Computed values

We ran r²SCAN on TaW (Pm-3m, No. 221) and found that its transport spin polarisation Pt (negative for minority spin) is 0.00 %, its lowest plasma frequency ωp along any direction is 8.06 eV, its maximum plasma frequency over all directions is 8.06 eV, its resistivity–MFP product is 6.2 10⁻¹⁶ Ω m², its best-axis resistivity scaling figure of merit ρ0 × λ is 6.2 10⁻¹⁶ Ω m² and its ρλ along the worst axis is 6.2 10⁻¹⁶ Ω m².
When Ni5Ge (Cmme) is calculated with r²SCAN, the transport spin polarisation Pt (negative for minority spin) is 0.00 %, the lowest plasma frequency ωp along any direction is 1.98 eV, the maximum plasma frequency over all directions is 2.97 eV, the resistivity–MFP product is 14.5 10⁻¹⁶ Ω m², the best-axis resistivity scaling figure of merit ρ0 × λ is 11.2 10⁻¹⁶ Ω m² and the ρλ along the worst axis is 24.3 10⁻¹⁶ Ω m².